Calculated properties

Task: estimate the rMS-RPBEl result for Mn2V2Cr3Ru (Pmmm) (remark: doubtful).
Answer: unit cell volume 103.7 Å³ and number of formula units Z 1

Task: estimate the PET-OMAD-S (machine-learned potential) result for Ag5Al4 (Immm).
Answer: unit cell volume 290.1 Å³, number of formula units Z 2 and volume per atom 16.12 Å³

Q: What does optB88-vdW give for AgPd2Zn (Fm-3m)?
A: The unit cell volume (Z = 4) is 247.5 Å³.

Q: What does PBEsol give for Zr4NiS8 (C2/m)?
A: The unit cell volume (Z = 2) is 498.6 Å³.

Task: estimate the r2SCAN+U result for Al2WO6 (P42/mnm).
Answer: conventional cell volume (18 atoms) 173.2 Å³ and volume per atom 9.620 Å³

Q: What does vdW-DF-cx give for defect chalcopyrite ZnGa2S4 (I-4)?
A: The unit cell volume is 286.9 Å³ and the number of atoms in the cell is 14.

Q: What does PW91 give for Na4Au2CTe (#38)?
A: The volume of the conventional unit cell (16 atoms) is 393.8 Å³.

Q: What does r2SCAN give for ordered Ta0.5Nb0.5C (#123)?
A: The volume of the conventional unit cell (4 atoms) is 44.79 Å³.

Task: estimate the r2SCAN+rVV10 result for ErYO2(SeO4) (#110).
Answer: unit cell volume 882.7 Å³ and number of formula units Z 8

Q: What does r2SCAN give for DyFe6Ge6 (#63)?
A: The cell volume V is 740.0 Å³, the number of formula units Z is 4 and the volume per atom is 14.23 Å³.

Task: estimate the r2SCAN result for HfSiO4 (I41/amd).
Answer: unit-cell volume (24 atoms) 258.7 Å³

Task: estimate the LDA result for calcium pyrophosphate (#12).
Answer: unit cell volume 278.0 Å³ and number of formula units Z 2

Q: What does r2SCAN give for LaCoC (#131)?
A: The volume of the unit cell (6 atoms) is 105.5 Å³ and the volume per atom is 17.58 Å³.

Q: What does r2SCAN+rVV10 give for CsScF3 (R-3m)?
A: The volume of the conventional unit cell (hexagonal axes, 15 atoms) is 249.7 Å³.

Task: estimate the r2SCAN result for potassium tungstate (#12).
Answer: unit cell volume (Z = 4) 511.6 Å³

Q: What does GAM give for Sb3Se2 (R-3m)?
A: The cell volume V (hexagonal axes, 15 atoms) is 478.7 Å³.